Calculated properties

According to r2SCAN with HSE06 band edges, As on S's site in KTaS5 [P21/c] (site 4e at 0.45 0.08 0.05, in the growth that favours it most) has a ΔE<sub>f</sub>(q = +1) with the Fermi energy at the VBM of 1.20 eV, a ΔE<sub>f</sub>(q = 0) with the Fermi energy at the VBM of 1.83 eV and a ΔE<sub>f</sub>(q = -1) with the Fermi energy at the VBM of 3.00 eV. At the r2SCAN with HSE06 band edges level, Er on Sr's site in orthorhombic Sr2Si [Pnma] (site 4c at 0.15 0.25 0.58, in the growth that favours it most) (remark: further charges may be stable) shows a ΔE<sub>f</sub>(q = +1) with the Fermi energy at the VBM of -0.43 eV and a ΔE<sub>f</sub>(q = 0) with the Fermi energy at the VBM of 0.38 eV. According to r2SCAN with HSE06 band edges, a vacancy on the Ru sublattice (VRu) in Ta<sub>2</sub>RuPtSn<sub>2</sub> [I-42d] (in the growth that favours it most) (remark: further charges may be stable) has a ΔE<sub>f</sub>(q = +2) with the Fermi energy at the VBM of 1.38 eV, a ΔE<sub>f</sub>(q = +1) with the Fermi energy at the VBM of 2.52 eV and a ΔE<sub>f</sub>(q = 0) with the Fermi energy at the VBM of 3.77 eV. At the r2SCAN with HSE06 band edges level, C on the O site (CO) in layered lithium niobite (in the growth that favours it most) shows a ΔE<sub>f</sub>(q = -2) with the Fermi energy at the VBM of 4.15 eV. At the r2SCAN+rVV10 with HSE06 band edges level, a vacancy on the Hf sublattice (VHf) in HfSnS<sub>3</sub> [Pnma] (in the growth that favours it most) (remark: further charges may be stable) shows a ΔE<sub>f</sub>(q = +2) with the Fermi energy at the VBM of 3.26 eV, a ΔE<sub>f</sub>(q = +1) with the Fermi energy at the VBM of 3.38 eV, a ΔE<sub>f</sub>(q = 0) with the Fermi energy at the VBM of 3.12 eV, a ΔE<sub>f</sub>(q = -1) with the Fermi energy at the VBM of 3.95 eV, a ΔE<sub>f</sub>(q = -2) with the Fermi energy at the VBM of 4.10 eV and a ΔE<sub>f</sub>(q = -3) with the Fermi energy at the VBM of 5.01 eV. According to r2SCAN+rVV10 with HSE06 band edges, Sn on In's site in BiInS3 [P21/m] (in the growth that favours it most) (remark: further charges may be stable) has a ΔE<sub>f</sub>(q = +1) with the Fermi energy at the VBM of -1.05 eV and a ΔE<sub>f</sub>(q = -1) with the Fermi energy at the VBM of 1.87 eV. According to r2SCAN with HSE06 band edges, a vacancy on the S sublattice (VS) in platinous sulfide [P4<sub>2</sub>/m] (in the growth that favours it most) (remark: further charges may be stable) has a ΔE<sub>f</sub>(q = +2) with the Fermi energy at the VBM of 3.14 eV, a ΔE<sub>f</sub>(q = +1) with the Fermi energy at the VBM of 2.85 eV and a ΔE<sub>f</sub>(q = 0) with the Fermi energy at the VBM of 2.84 eV. At the r2SCAN+rVV10 with HSE06 band edges level, Al on the Mg site (AlMg) in MgCd<sub>3</sub>Se<sub>4</sub> [P-43m] (in the growth that favours it most) shows a ΔE<sub>f</sub>(q = +1) with the Fermi energy at the VBM of -1.62 eV and a ΔE<sub>f</sub>(q = 0) with the Fermi energy at the VBM of 0.39 eV. According to r2SCAN+rVV10 with HSE06 band edges, an In-on-Mg antisite (InMg) in AgMg<sub>2</sub>InTe<sub>4</sub> [I-42m] (in the growth that favours it most) has a ΔE<sub>f</sub>(q = +1) with the Fermi energy at the VBM of -0.90 eV and a ΔE<sub>f</sub>(q = -1) with the Fermi energy at the VBM of 2.77 eV. According to r2SCAN with HSE06 band edges, a S-on-Cd antisite (SCd) in MgCd<sub>2</sub>S<sub>3</sub> [Imm2] (in the growth that favours it most) has a ΔE<sub>f</sub>(q = +3) with the Fermi energy at the VBM of 1.45 eV, a ΔE<sub>f</sub>(q = +2) with the Fermi energy at the VBM of 1.08 eV, a ΔE<sub>f</sub>(q = +1) with the Fermi energy at the VBM of 1.34 eV, a ΔE<sub>f</sub>(q = 0) with the Fermi energy at the VBM of 2.14 eV, a ΔE<sub>f</sub>(q = -1) with the Fermi energy at the VBM of 4.07 eV and a ΔE<sub>f</sub>(q = -2) with the Fermi energy at the VBM of 6.38 eV. At the r2SCAN+rVV10 with HSE06 band edges level, Li on the Zn site (LiZn) in CsTmZnSe<sub>3</sub> [Cmcm] (in the growth that favours it most) (remark: further charges may be stable) shows a ΔE<sub>f</sub>(q = +1) with the Fermi energy at the VBM of 1.02 eV, a ΔE<sub>f</sub>(q = 0) with the Fermi energy at the VBM of 0.77 eV and a ΔE<sub>f</sub>(q = -1) with the Fermi energy at the VBM of 1.00 eV. According to r2SCAN with HSE06 band edges, interstitial H in MgTe2O5 [Pbcn] (in the growth that favours it most) (remark: further charges may be stable) has a ΔE<sub>f</sub>(q = +1) with the Fermi energy at the VBM of -0.57 eV and a ΔE<sub>f</sub>(q = -1) with the Fermi energy at the VBM of 3.50 eV.